Within r2SCAN meta-GGA, Hg2TeF5 (space group C2) (wavelength: 633, thickness: 10) is found to have a reflectance difference between polarizations at 633 nm of 56 points.
Within r2SCAN meta-GGA, SrHf3N4 (space group P63/mmc) is found to have a reflectance difference between polarizations at 633 nm of 15 points, a mean interband contribution to Im ε between 800 and 2500 nm of 14.4, a mean absorption cross section per unit volume of a small sphere in water at wavelengths from 700 to 1350 nm of 7.1 μm² per μm³ and a mean absorption cross section per unit volume of a small sphere in water at wavelengths from 400 to 700 nm of 38.5 μm² per μm³.